Q: What does PBE give for BaTaIr5B2 (I4/mmm)?
A: The magnetic moment is 0.00 μB per formula unit.

Task: estimate the r2SCAN result for Rh2VIn (I4/mmm).
Answer: magnetic moment 0.00 μB per formula unit

Task: estimate the r2SCAN result for SrB4O7 (Pmn21).
Answer: magnetic moment 0.00 μB per formula unit

Task: estimate the r2SCAN result for Li2CdZnP2 (R3m).
Answer: magnetic moment 0.00 μB per formula unit